DFT results

Task: estimate the r2SCAN result for the samarium nickel arsenide SmNiAs (P-6m2, no. 187) (remark: 4f moments left out).
Answer: net spin moment 0.0 μB/atom

Task: estimate the r2SCAN result for the palladium aluminum iridium oxide PdAlIrO<sub>6</sub> (P-31c, no. 163).
Answer: net spin moment 0.2 μB/atom

Q: What does r2SCAN+U give for the niobium vanadium oxide NbVO<sub>4</sub> (I4<sub>1</sub>/a, no. 88)?
A: The net spin moment is 0.3 μB/atom.

Task: estimate the r2SCAN+U result for the americium molybdenum oxide AmMoO<sub>4</sub> (C2/c, no. 15).
Answer: net spin moment 1.2 μB/atom

Q: What does r2SCAN give for thallium antimony sulfide (TlSbS<sub>2</sub>) (C2/c, no. 15)?
A: The net spin moment is 0.0 μB/atom.

Q: What does r2SCAN give for AgCuF6 (P312)?
A: The net spin moment is 0.0 μB/atom.

Task: estimate the r2SCAN+rVV10 result for PaOTe (P4/nmm, no. 129).
Answer: net spin moment 0.3 μB/atom

Q: What does r2SCAN give for Sc6Ni2Ga (Immm)?
A: The net spin moment is 0.0 μB/atom.